Crystal  Space group  Method  Remark  Energy relative to the I-4m2 phase [meV per atom]
orthorhombic NiPtIr2  Pmm2  HSE06  doubtful: it includes the strain energy of another functional's geometry  -4.14